{"compound": "Cr3GeO6", "space_group": "R-3", "method": "r²SCAN+U", "formation energy from the elements [eV/atom]": -2.19}
{"compound": "TiTaC2", "space_group": "P6_3/mmc, No. 194", "method": "r2SCAN meta-GGA", "formation energy from the elements [eV/atom]": -0.87}
{"compound": "SnIr2Se3", "space_group": "Pm, No. 6", "method": "r²SCAN+rVV10", "formation energy from the elements [eV/atom]": -0.42}
{"compound": "Zn3Te2I2", "space_group": "P-4m2, No. 115", "method": "r²SCAN+D4", "formation energy from the elements [eV/atom]": -0.61}
{"compound": "cesium metaarsenite (CsAsO2)", "space_group": "Pc, No. 7", "method": "r2SCAN meta-GGA", "formation energy from the elements [eV/atom]": -1.61}
{"compound": "HfIrGe", "space_group": "P-62m, No. 189", "method": "r2SCAN meta-GGA", "formation energy from the elements [eV/atom]": -0.89}
{"compound": "BaDyS2", "space_group": "Fd-3m, No. 227", "method": "GGA-PBEsol", "formation energy from the elements [eV/atom]": -2.12}
{"compound": "ScZrN2", "space_group": "P4/mmm, No. 123", "method": "r2SCAN meta-GGA", "formation energy from the elements [eV/atom]": -2.11}
{"compound": "BiTaO4", "space_group": "C2/c", "method": "HSE06 hybrid DFT", "formation energy from the elements [eV/atom]": -2.25}
{"compound": "Ca3SbCl3", "space_group": "Pm-3m, No. 221", "method": "GGA-PBEsol", "formation energy from the elements [eV/atom]": -1.90}
{"compound": "beryllium carbonate (BeCO3)", "space_group": "Ama2, No. 40", "expt.": "BeCO3 (phase not stated): formation enthalpy -1024 kJ/mol", "method": "HSE06 hybrid DFT", "formation energy from the elements [eV/atom]": -2.00}
{"compound": "RaCaSbH", "space_group": "P4/nmm, No. 129", "method": "r²SCAN+rVV10", "formation energy from the elements [eV/atom]": -1.00}
{"compound": "MnGa2As3", "space_group": "Imm2, No. 44", "method": "r2SCAN meta-GGA", "formation energy from the elements [eV/atom]": -0.32}
{"compound": "InOF", "space_group": "Fddd", "method": "r2SCAN meta-GGA", "formation energy from the elements [eV/atom]": -2.24}
{"compound": "iron germanium sulfide (Fe2GeS4)", "space_group": "Fd-3m, No. 227", "method": "GGA-PBEsol", "formation energy from the elements [eV/atom]": -0.44}
{"compound": "PbCdSnF6", "space_group": "Cmcm, No. 63", "method": "r²SCAN+rVV10", "formation energy from the elements [eV/atom]": -2.48}